Calculated properties

Q: What does DFT-r2SCAN give for monoclinic ZnPt<sub>3</sub>Ba<sub>3</sub> in C2/m?
A: The ΔE<sub>hull</sub> is 45 meV/atom, the crystal binding energy relative to isolated atoms is 4.30 eV atom⁻¹, the total density of states (TDOS) at E<sub>F</sub> is 0.36 per eV per atom, the γ<sub>band</sub> is 5.95 mJ/(mol K²), the mass density is 9.25 g/cm3 and the DFT+SOC formation energy is -0.731 eV atom⁻¹.